DFT results

[DFT (r2SCAN)] B₂₄Co₄₁Fe₁₅Zr₂₀ amorphous alloy (remark: a learned potential made the glass): lattice vibrational entropy at 300 K = 3.10 k_B per atom, vibrational zero-point energy = 49.0 meV atom⁻¹
[DFT (r2SCAN)] La3AgAl3Si2 (P-62m): hull distance = 82 meV atom⁻¹, cohesive energy (E_coh) = 4.42 eV per atom, density of states at the Fermi energy = 0.47 per eV per atom, Sommerfeld parameter γ from the bare DOS at E_F = 9.90 mJ/(mol K²), mass per unit volume = 5.34 g cm⁻³
[DFT (r2SCAN)] LaRhPdIn (P3̄m1): hull distance = 30 meV atom⁻¹, cohesive energy (E_coh) = 4.73 eV per atom, density of states at the Fermi energy = 0.55 per eV per atom, Sommerfeld parameter γ from the bare DOS at E_F = 5.16 mJ/(mol K²), mass per unit volume = 8.90 g cm⁻³
[PBEsol+DMFT] Mo₃Co₃Cu (R3m), pressure: 8 GPa: linear specific heat coefficient γ = 26.726 mJ/(mol K²)